monoclinic Eu2RhH7 in C2/c was studied in r2SCAN, where its computed whole band gap of the insulating spin equals 3.20 eV.
Within r2SCAN, Li6AgF12 in R-3 is found to have a computed whole band gap of the insulating spin of 1.52 eV.
Within r2SCAN+U, cubic CaCu3Ni4O12 in Im-3 is found to have a computed whole band gap of the insulating spin of 1.25 eV.
Within r2SCAN+U+rVV10, BaAgMnCl6 in P-31c is found to have a computed whole band gap of the insulating spin of 4.02 eV.
NbCrMnAl in F-43m was studied in r2SCAN, where its computed whole band gap of the insulating spin equals 0.98 eV.
Within r2SCAN, rhombohedral Mg2ZnRuO6 in R3 is found to have a computed whole band gap of the insulating spin of 1.33 eV.
monoclinic NaTlUS3 in P2_1/m was studied in r2SCAN+rVV10, where its computed whole band gap of the insulating spin equals 2.19 eV.
Within r2SCAN, trigonal SrScIrO6 in P312 is found to have a computed whole band gap of the insulating spin of 1.14 eV.
trigonal K3LiZn2F9 in P-3m1 was studied in r2SCAN, where its computed whole band gap of the insulating spin equals 6.66 eV.
hexagonal EuIn2P2 in P6_3/mmc was studied in r2SCAN+rVV10, where its computed whole band gap of the insulating spin equals 0.99 eV.
Within r2SCAN, EuMg2As2 in P-3m1 is found to have a computed whole band gap of the insulating spin of 1.68 eV.
Within r2SCAN, Na2YCdF8 in Pmmm is found to have a computed whole band gap of the insulating spin of 6.36 eV.